- orthorhombic Ca4 Ga3 Ir1 [Pmm2]: r²SCAN Ca 3d PDOS at EF (states/eV/Ca atom) 0.32, Ir 5d PDOS at EF (states/eV/Ir atom) 0.44, Ga 4s PDOS at EF (states/eV/Ga atom) 0.029, Ga 4p PDOS at EF (states/eV/Ga atom) 0.71
- cubic Ag6 Ca12 Mg1 [Im-3]: r²SCAN Ca 3d PDOS at EF (states/eV/Ca atom) 0.76, Ag 4d PDOS at EF (states/eV/Ag atom) 0.023
- tetragonal Al4 Ir3 Pt1 Y2 [P-4m2]: r²SCAN Y 4d PDOS at EF (states/eV/Y atom) 0.62, Ir 5d PDOS at EF (states/eV/Ir atom) 0.38, Pt 5d PDOS at EF (states/eV/Pt atom) 0.11, Al 3p PDOS at EF (states/eV/Al atom) 0.34
- orthorhombic Ge4 La3 Ni2 Rh2 [Immm]: r²SCAN La 5d PDOS at EF (states/eV/La atom) 0.72, La 4f PDOS at EF (states/eV/La atom) 0.066, Rh 4d PDOS at EF (states/eV/Rh atom) 0.33, Ni 3d PDOS at EF (states/eV/Ni atom) 0.51, Ge 4s PDOS at EF (states/eV/Ge atom) 0.013, Ge 4p PDOS at EF (states/eV/Ge atom) 0.37
- Ba2MgPt2In3 [Cm]: r²SCAN Ba 5d PDOS at EF (states/eV/Ba atom) 0.41, Pt 5d PDOS at EF (states/eV/Pt atom) 0.18, In 5s PDOS at EF (states/eV/In atom) 0.052, In 5p PDOS at EF (states/eV/In atom) 0.53
- HfPo [P63/mmc]: r²SCAN Hf 5d PDOS at EF (states/eV/Hf atom) 0.47, Po 6p PDOS at EF (states/eV/Po atom) 0.029
- tetragonal Ce4 Pa1 S10 [I4/m]: r²SCAN Ce 5d PDOS at EF (states/eV/Ce atom) 0.023, Ce 4f PDOS at EF (states/eV/Ce atom) 2.51, Pa 6d PDOS at EF (states/eV/Pa atom) 0.021, Pa 5f PDOS at EF (states/eV/Pa atom) 0.11, S 3p PDOS at EF (states/eV/S atom) 0.024
- orthorhombic In3 Sr2 [Fdd2]: r²SCAN Sr 4d PDOS at EF (states/eV/Sr atom) 0.40, In 5s PDOS at EF (states/eV/In atom) 0.032, In 5p PDOS at EF (states/eV/In atom) 0.40
- tetragonal Au1 Pt2 Zn2 [P4/mbm]: r²SCAN Pt 5d PDOS at EF (states/eV/Pt atom) 0.19, Au 5d PDOS at EF (states/eV/Au atom) 0.071, Zn 3d PDOS at EF (states/eV/Zn atom) 0.010
- monoclinic Am5 O12 Ta2 [C2/m]: r²SCAN Am 6d PDOS at EF (states/eV/Am atom) 0.043, Am 5f PDOS at EF (states/eV/Am atom) 1.26, Ta 5d PDOS at EF (states/eV/Ta atom) 0.13, O 2p PDOS at EF (states/eV/O atom) 0.038
- monoclinic Ir2 Sn1 Te6 [C2/m]: r2SCAN+rVV10 Sn 5s PDOS at EF (states/eV/Sn atom) 0.21, Sn 5p PDOS at EF (states/eV/Sn atom) 0.090, Ir 5d PDOS at EF (states/eV/Ir atom) 0.37, Te 5s PDOS at EF (states/eV/Te atom) 0.028, Te 5p PDOS at EF (states/eV/Te atom) 0.37
- CaLaAu2 [Fm-3m]: r²SCAN Ca 3d PDOS at EF (states/eV/Ca atom) 0.42, La 5d PDOS at EF (states/eV/La atom) 1.07, La 4f PDOS at EF (states/eV/La atom) 0.15, Au 5d PDOS at EF (states/eV/Au atom) 0.075
- tetragonal As1 Bi2 Ca2 Sc2 [I4/mmm]: r2SCAN+rVV10 Ca 3d PDOS at EF (states/eV/Ca atom) 0.37, Sc 3d PDOS at EF (states/eV/Sc atom) 1.60, Bi 6s PDOS at EF (states/eV/Bi atom) 0.015, Bi 6p PDOS at EF (states/eV/Bi atom) 0.060, As 4s PDOS at EF (states/eV/As atom) 0.006, As 4p PDOS at EF (states/eV/As atom) 0.076
- Ni2RhIr2 [P-3m1]: r²SCAN Ni 3d PDOS at EF (states/eV/Ni atom) 1.08, Rh 4d PDOS at EF (states/eV/Rh atom) 1.18, Ir 5d PDOS at EF (states/eV/Ir atom) 0.89
- rhombohedral Ag2 Au1 Ba1 [R-3m]: r²SCAN Ba 5d PDOS at EF (states/eV/Ba atom) 0.66, Ag 4d PDOS at EF (states/eV/Ag atom) 0.039, Au 5d PDOS at EF (states/eV/Au atom) 0.091
- rhombohedral Fe1 Ta1 Zn1 [R-3m]: r²SCAN Ta 5d PDOS at EF (states/eV/Ta atom) 0.76, Fe 3d PDOS at EF (states/eV/Fe atom) 0.43, Zn 3d PDOS at EF (states/eV/Zn atom) 0.015